When intermetallic Sr$_{5}$Zn$_{4}$In [P4/mmm] is calculated with r²SCAN, the cell volume is 301.4 Å³, the number of atoms in the cell is 10 and the volume per atom is 30.14 Å³.

We ran MACE-MPA-0 (machine-learned potential) on Ba$_{3}$SrTaNbO$_{9}$ [P3m1] and found that its cell volume (15 atoms) is 243.7 Å³.

We ran BEEF-vdW on intermetallic Cr$_{2}$Ni$_{3}$AuPd$_{2}$ [Fmmm] and found that its cell volume (32 atoms) is 446.0 Å³ and its volume per atom is 13.94 Å³.

We ran GGA-PBEsol on NaLiTiF$_{6}$ (sodium lithium titanium fluoride) [P312] and found that its cell volume is 104.1 Å³ and its number of formula units Z is 1.

We ran r²SCAN on NaAuS$_{2}$ (sodium gold sulfide) [P4/mbm] and found that its cell volume is 173.2 Å³ and its number of atoms in the cell is 8.

We ran r²SCAN on CsRbAu$_{2}$O$_{2}$ (cesium rubidium gold oxide) [Immm] and found that its cell volume is 615.1 Å³ and its number of formula units Z is 4.

When Sr2Zn2In [Cmmm] is calculated with r²SCAN, the cell volume (Z = 2) is 281.0 Å³ and the volume per atom is 28.10 Å³.

When K2AgMgF6 [P4/mmm] is calculated with r²SCAN, the cell volume (10 atoms) is 145.8 Å³.